First-principles data

[r2SCAN+rVV10] hexagonal Pr2O3 (remark: 4f levels left out): theoretical band gap = 4.15 eV; vs lab value: band gap = 3.8 eV (hexagonal)
[r2SCAN] Cd3Mg3S4Te2 (space group P3m1) (remark: doubtful): mean lattice thermal conductivity at 300 K = 5.782 W/(m K), lattice thermal conductivity along the c axis at 300 K = 3.822 W/(m K), mean lattice thermal conductivity at 300 K with a single isotope of each element = 5.947 W/(m K)